Simulation summary

[HSE] BaBe2O7Si2 [Pmn21], Ni-for-Be substitution: trap level Et − Ev (2-/3-) = 7.32 eV, trap depth Ec − Et (2-/3-) = 0.31 eV
[r²SCAN] B6HfNb2 [P6/mmm]: width of the hyperbolic region = 0.00 eV, average interband contribution to Im(ε) in the 800–2500 nm range = 33
[r²SCAN] Ca2Mg4Zn3 [C2/m]: width of the hyperbolic region = 0.00 eV, average interband contribution to Im(ε) in the 800–2500 nm range = 52
[r2SCAN+rVV10 with HSE06 band edges] FeGa3(111)/WSe2(0001) interface: valence band offset of FeGa3 with respect to WSe2 = 0.33 eV, conduction band offset of FeGa3 with respect to WSe2 = -0.16 eV
[r²SCAN] GaS2Sc3 [Immm]: shear modulus G = 59.4 GPa, tensile modulus = 146 GPa, ν = 0.23, crystal density = 3.97 g/cm^3, bulk modulus (K) = 91.1 GPa, universal elastic anisotropy (AU) = 0.71
[r2SCAN+rVV10 and r2SCAN] GaInSe3TeZn [P1]: largest thickness-shear coupling k² = 1.4 %, largest effective e31 of a substrate-clamped film = 0.20 C m⁻², maximum energy harvesting figure of merit = 0.4 GPa
[r2SCAN+rVV10 with HSE06 band edges] P63mc BeO(10-10) on P-4m2 Si3Ge(210) [diamond structure (310)]: valence band offset of BeO with respect to Si3Ge = -3.77 eV, conduction band offset of BeO with respect to Si3Ge = 5.00 eV
[r2SCAN+rVV10] Br8Sn3Sr [R-3m]: E_hull = 52 meV per atom, cohesive energy (E_coh) = 3.19 eV per atom, crystal density = 4.35 g/cm^3, heat of formation with spin-orbit effects included = -1.168 eV per atom
[r2SCAN + spin-orbit coupling] TmBi2O4I [P4/mmm], electrons: absolute Seebeck coefficient S(T = 300 K) at doping level N = 1e+18 cm⁻³ = -328 μV K⁻¹, absolute Seebeck coefficient S(T = 300 K) at doping level N = 1e+19 cm⁻³ = -148 μV K⁻¹, absolute Seebeck coefficient S(T = 300 K) at doping level N = 1e+20 cm⁻³ = -41 μV K⁻¹
[r2SCAN with HSE06 band edges] BeGeN2 [Pna21], interstitial N, in equilibrium with the phases into which the crystal would decompose: ΔEf(q = +3) with the Fermi energy at the VBM = 3.88 eV, ΔEf(q = +2) with the Fermi energy at the VBM = 3.73 eV, ΔEf(q = +1) with the Fermi energy at the VBM = 4.24 eV, ΔEf(q = 0) with the Fermi energy at the VBM = 6.14 eV, ΔEf(q = -1) with the Fermi energy at the VBM = 8.85 eV, ΔEf(q = -2) with the Fermi energy at the VBM = 14.38 eV
[r2SCAN+D3(BJ)-ATM] Al2Ba2CdO6 [C2/m]: lowest zone-center optical phonon frequency (negative if imaginary) = 18.87 cm^-1, average electronic part of the relative permittivity = 3.660, isotropically averaged refractive index n(λ → ∞) = 1.913
[PET-OMat-S (machine-learned potential)] Ag5MgSc4 [P4/mmm]: volume per atom = 20 A^3/atom